Within DFT (r2SCAN), Ti4Ta2O13 in P2/m is found to have a volume of the unit cell (38 atoms) of 482.6 Å³.

Tm2CdS4 in Fd-3m was studied in AM05, where its cell volume equals 1347 Å³ and its number of atoms in the cell equals 56.

Within DFT-PBE, TiCo2NiSi2 in Pmn21 is found to have a conventional cell volume of 145.9 Å³ and a number of atoms in the cell of 12.

Within DFT (r2SCAN), Ag2CdSnTe3Se in Cm is found to have a unit-cell volume (Z = 2) of 518.2 Å³.

rock-salt PbTe in Fm-3m was studied in DFT-PBE, where its volume of the conventional unit cell (Z = 4) equals 282.5 Å³.

Within DFT (r2SCAN), ScMgZn in P63/mmc is found to have a unit cell volume (Z = 2) of 115.4 Å³ and a volume per atom of 19.24 Å³.

fcc hafnium metal was studied in rSCAN, where its unit cell volume (4 atoms) equals 89.01 Å³.

Within SevenNet-0 (machine-learned potential), Na4TaNb3O12 in Im-3m is found to have a volume of the conventional unit cell of 512.8 Å³, a number of atoms in the cell of 40 and a volume per atom of 12.82 Å³.

beta-elemental gallium was studied in DFT (r2SCAN), where its conventional cell volume equals 72.56 Å³ and its number of atoms in the cell equals 4.

Cu2HgSiS4 in I-42m was studied in DFT (r2SCAN), where its unit cell volume equals 307.2 Å³ and its number of formula units Z equals 2.

VGe2 in I4/mmm was studied in DFT-PBEsol, where its unit-cell volume (6 atoms) equals 86.04 Å³.

Within DFT (r2SCAN), Mg2Rh5Si2As in P4/mbm is found to have a cell volume (Z = 2) of 293.8 Å³ and a volume per atom of 14.69 Å³.

Within HSE06+D3, GeSe2 in P-3m1 is found to have a unit cell volume (Z = 1) of 64.62 Å³ and a volume per atom of 21.54 Å³.

Within PBE+D3(BJ), VSbCl in P3m1 (remark: not the ground state) is found to have a unit cell volume of 61.47 Å³, a number of formula units Z of 1 and a volume per atom of 20.49 Å³.

Within DFT (LDA), Bi4As2Se3 in P-3m1 is found to have a unit cell volume of 239.5 Å³, a number of formula units Z of 1 and a volume per atom of 26.61 Å³.

Within DFT (r2SCAN), Y3CSb in Cmcm is found to have a volume of the conventional unit cell of 473.2 Å³, a number of atoms in the cell of 20 and a volume per atom of 23.66 Å³.